Simulation summary

When NaSbF6 (Fm-3m) is measured, the formation enthalpy is -2060 kJ/mol (298 K). At the DFT (PBEsol) level, NaSbF$_6$ (space group #225) shows an energy of formation of -2.54 eV per atom.
According to HSEsol, CuFeSe2 (space group P-42m) has an energy of formation of -0.44 eV per atom.